- ZrPdSn (P63mc): WC (remark: doubtful: it includes the strain energy of another functional's geometry) energy relative to the F-43m structure 53.17 meV/atom